Calculated properties

monoclinic GdSb2O4Br in P2_1/c by r2SCAN+rVV10 => conventional cell volume 555.2 Å³, number of formula units Z 4
tetragonal LaZnSn2Si in I4mm by r2SCAN meta-GGA => conventional cell volume 240.6 Å³, number of formula units Z 2
tetragonal NbIn in I4/mmm by r2SCAN+rVV10 => conventional cell volume 337.0 Å³, number of formula units Z 8
LaTeCl in Pnma by optB86b-vdW => conventional cell volume 335.5 Å³, number of formula units Z 4, volume per atom 27.96 Å³
cubic ZnCd3Se4 in P-43m by r2SCAN meta-GGA => conventional cell volume (8 atoms) 217.6 Å³, volume per atom 27.20 Å³
triclinic La2Pt3AuSnSi3 in P1 by DFT (PBEsol) => conventional cell volume (Z = 1) 196.6 Å³
Ti2Ir in I4/mcm by PET-MAD-S 1.6 (machine-learned potential) => conventional cell volume 200.5 Å³, number of atoms in the cell 12
HfZrN2 in P4/mmm by DFT (PBE) => conventional cell volume (4 atoms) 47.71 Å³, volume per atom 11.93 Å³